Compound  Space group  Theory  Harmonic average of the effective mass of holes over crystal directions [m_0]
AsKNaRb  P63mc, #186  r²SCAN  0.954